DFT results

* Ta₂Ti in I4/mmm: EAM (force field) volume of the unit cell 107.4 Å³, number of formula units Z 2
* ZnCr2O5 in Cmcm: HSE06 cell volume V 342.7 Å³, number of formula units Z 4
* Cu2GeS3 in Imm2: WC conventional cell volume (12 atoms) 219.6 Å³
* FeSi in P63/mmc: r2SCAN unit-cell volume (4 atoms) 63.47 Å³, volume per atom 15.87 Å³
* MoTaN₂ in P3̄m1: PBE unit cell volume (4 atoms) 42.03 Å³
* Fe2Ni in Cmcm: LDA cell volume V 123.9 Å³, number of formula units Z 4
* CuNi₃Ca₂As₄ in P4̄m2: r2SCAN cell volume V (10 atoms) 164.7 Å³
* SnPb₂S₂Se in P3m1: PET-OMat-S (machine-learned potential) cell volume (6 atoms) 164.1 Å³
* Mg2CdZnSe4 in I-42m: r2SCAN cell volume (16 atoms) 414.9 Å³
* Ga5BiAl2O12 in R3: MACE-MPA-0 (machine-learned potential) unit cell volume (hexagonal axes) 622.6 Å³, number of atoms in the cell 60
* Ni₉Mn₈Li₁₀Ge₉ in I4̄m2: r2SCAN volume of the unit cell 897.1 Å³, number of formula units Z 2
* Cu₂CdGeTeSe₃ in Cm: LDA cell volume V (Z = 2) 376.2 Å³, volume per atom 23.52 Å³
* ScPuO5 in C2/c: r2SCAN+U volume of the conventional unit cell 389.8 Å³, number of atoms in the cell 28, volume per atom 13.92 Å³
* ordered Al₀.₅In₀.₅P in P3m1: GFN1-xTB (tight binding) unit cell volume (12 atoms) 259.6 Å³
* MnSrSb₂ in P4/nmm: r2SCAN unit cell volume 227.8 Å³, number of atoms in the cell 8
* GaCuCaP₂ in I4̄m2: rev-vdW-DF2 volume of the unit cell 180.2 Å³, number of formula units Z 2, volume per atom 18.02 Å³